Calculated properties

Crystal & Symmetry & Method & Result \\
\hline
triclinic CoV$_{3}$(PO$_{4}$)$_{4}$ & P1 & r2SCAN+U & electron m* at 3° relative to the a axis 3.5 m_0; electron effective mass m* along a direction tilted 3° from the reciprocal axis b* 3.9 m_0 \\
CaCrO4 & I41/a & DFT-r2SCAN & m$_{e}$* (∥ ab) 2.1 m_0; electron mass parallel to the c-axis 4.5 m_0 \\
triclinic Rb$_{2}$LiNp$_{3}$S$_{8}$ & P1 & r2SCAN+rVV10 & electron m* at 9° relative to the a axis 1.2 m_0; electron effective mass m* along a direction tilted 12° from the reciprocal axis b* 7.6 m_0 \\
Dy2GeI2 & P-3m1 & r2SCAN+rVV10 & m$_{e}$* (∥ ab) 0.23 m_0; electron mass parallel to the c-axis 1.3 m_0 \\
triclinic Na$_{2}$BSO$_{4}$F$_{3}$ & P$\bar{1}$ & DFT-r2SCAN & electron m* at 2° relative to the a–b plane normal 0.58 m_0; electron effective mass m$_{e}$* at 17° to [110] 0.59 m_0; electron effective mass m$_{e}$* at 17° to [1$\bar{1}$0] 0.60 m_0 \\
trigonal HgNp(SO$_{4}$)$_{2}$ & P$\bar{3}$m1 & r2SCAN+rVV10 & m$_{e}$* (∥ ab) 4.3 m_0 \\
orthorhombic Mg$_{3}$Al$_{7}$Si$_{4}$O$_{22}$ & Amm2 & DFT-r2SCAN & effective mass of electrons along the crystallographic a axis 3.9 m_0 \\
α-VO(TeO$_{3}$) & - & r2SCAN+U & effective electron mass at 32° to the c direction 2.0 m_0; b-axis electron effective mass 3.3 m_0; conduction-band effective mass 32° off the bc-plane normal 7.3 m_0 \\
trigonal RbCaBiBr$_{6}$ & P312 & r2SCAN+rVV10 & m$_{e}$* (∥ ab) 1.2 m_0; electron mass parallel to the c-axis 0.84 m_0 \\
triclinic TeBr$_{2}$ (tellurium dibromide) & P1 & r2SCAN+rVV10 & conduction-band effective mass 9° off the bc-plane normal 0.54 m_0; effective electron mass at 16° to the c direction 1.3 m_0; electron effective mass m* along a direction tilted 19° from the reciprocal axis b* 1.5 m_0 \\
LuHPo & P-6m2 & DFT-r2SCAN & m$_{e}$* (∥ ab) 0.40 m_0; electron mass parallel to the c-axis 0.23 m_0 \\
Ba2OIF & Cmme & r2SCAN+rVV10 & effective mass of electrons along the crystallographic a axis 0.44 m_0; electron mass parallel to the c-axis 0.47 m_0; b-axis electron effective mass 1.7 m_0 \\
calcite-type strontium carbonate & R$\bar{3}$c & DFT-r2SCAN & m$_{e}$* (∥ ab) 0.57 m_0; electron mass parallel to the c-axis 1.6 m_0 \\
LiNbO3 & P21/c & DFT-r2SCAN & effective electron mass at 2° to the c direction 3.8 m_0; b-axis electron effective mass 11 m_0; conduction-band effective mass 2° off the bc-plane normal 25 m_0 \\
orthorhombic FeSeO$_{4}$ (iron(II) selenate) & Pmn2$_{1}$ & r2SCAN+U & b-axis electron effective mass 0.44 m_0; electron mass parallel to the c-axis 0.45 m_0; effective mass of electrons along the crystallographic a axis 0.54 m_0 \\
trigonal Rb$_{2}$Al$_{2}$As$_{2}$O$_{7}$ & P$\bar{3}$m1 & DFT-r2SCAN & m$_{e}$* (∥ ab) 1.1 m_0; electron mass parallel to the c-axis 0.92 m_0 \\
orthorhombic AsS (arsenic monosulfide) & P2$_{1}$2$_{1}$2$_{1}$ & r2SCAN+rVV10 & effective mass of electrons along the crystallographic a axis 0.47 m_0; electron mass parallel to the c-axis 1.4 m_0; b-axis electron effective mass 3.9 m_0 \\
Sr7GeN6 & Pbcn & DFT-r2SCAN & b-axis electron effective mass 0.30 m_0; electron mass parallel to the c-axis 0.32 m_0; effective mass of electrons along the crystallographic a axis 0.34 m_0 \\
Tl2PdI2Cl2 & Pmm2, No. 25 & r2SCAN+rVV10 & b-axis electron effective mass 0.49 m_0; electron mass parallel to the c-axis 0.52 m_0; effective mass of electrons along the crystallographic a axis 3.7 m_0 \\
monoclinic C$_{8}$H$_{10}$N$_{4}$Se$_{2}$ & C2/c & r2SCAN+rVV10 & electron effective mass m$_{e}$* at 11° to [101] 1.1 m_0; electron effective mass m$_{e}$* at 15° to [10$\bar{1}$] 13 m_0; b-axis electron effective mass 14 m_0 \\
triclinic La$_{2}$Ti$_{3}$O$_{9}$ & P$\bar{1}$ & DFT-r2SCAN & effective mass of electrons along the crystallographic a axis 0.98 m_0; electron effective mass m* along a direction tilted 3° from the reciprocal axis b* 16 m_0 \\
trigonal MgHgNiF$_{6}$ & P$\bar{3}$1c & r2SCAN+U & m$_{e}$* (∥ ab) 0.58 m_0; electron mass parallel to the c-axis 0.56 m_0 \\
rhombohedral Mg$_{3}$MoH$_{6}$ & R$\bar{3}$ & DFT-r2SCAN & m$_{e}$* (∥ ab) 0.97 m_0; electron mass parallel to the c-axis 0.74 m_0 \\
tetragonal LiY$_{5}$S$_{8}$ & I$\bar{4}$ & DFT-r2SCAN & m$_{e}$* (∥ ab) 0.69 m_0; electron mass parallel to the c-axis 0.96 m_0 \\